Calculated properties

* cubic CaSiO3 perovskite (No. 221): HSE06 Poisson's ratio (Hill average) 0.217, longitudinal speed of sound in a polycrystal 10.52 km/s, transverse speed of sound in a polycrystal 6.322 km/s, elastic Debye temperature 998.0 K [expt.: CaSiO3 (wollastonite, P-1): longitudinal speed of sound = 7.48 km/s, transverse speed of sound = 4.26 km/s, Debye temperature = 594 K (from elastic constants)]
* Fr3Bi (No. 139): PBEsol Poisson's ratio (Hill average) 0.315
* MgScInAl (No. 47): PBEsol Poisson's ratio (Hill average) 0.197, longitudinal speed of sound in a polycrystal 5.630 km/s, transverse speed of sound in a polycrystal 3.458 km/s, elastic Debye temperature 420.1 K
* Ti7InN2 (No. 225): PBEsol Poisson's ratio (Hill average) 0.309, longitudinal speed of sound in a polycrystal 6.968 km/s, transverse speed of sound in a polycrystal 3.663 km/s, elastic Debye temperature 503.8 K
* VIrGe (No. 216): PBEsol Poisson's ratio (Hill average) 0.350, longitudinal speed of sound in a polycrystal 5.210 km/s, transverse speed of sound in a polycrystal 2.501 km/s, elastic Debye temperature 331.9 K